Calculated properties

Task: estimate the r²SCAN+DMFT at 600 K with no U on the anions, paramagnetic, from the conductivity under 0.5 eV result for LiTi3N2 (P63/mmc) (double counting: following, bands: r2scan, kelvin: 600, wavelength: 633).
Answer: effective plasma frequency ω_p from the DMFT optical spectral weight below 0.5 eV 3.63 eV